crystal	space group	method	remark	result
ZnCdK₂P₂	No. 72	r2SCAN+rVV10	the crystal is unstable	energy given off on taking up O2 8.41 eV per molecule
SnHgTl₂S₄	No. 121	r²SCAN	the crystal is unstable	energy given off on taking up O2 4.10 eV per molecule
K2GeSe3	P-1	r2SCAN+rVV10	-	energy given off on taking up O2 4.60 eV per molecule; mass that the first step takes up as O2 2.3 %